Calculated properties

We ran r2SCAN+rVV10 on orthorhombic ordered GeSe0.5S0.5 (space group Pmc2_1) (at 300 kelvin) and found that its third-order anharmonic force in classically sampled thermal configurations as a percent of the harmonic force is 19, its percentage contribution of four-phonon processes to the scattering of heat-carrying phonons is 11 and its percentage of κ_lat carried by phonon coherences is 3.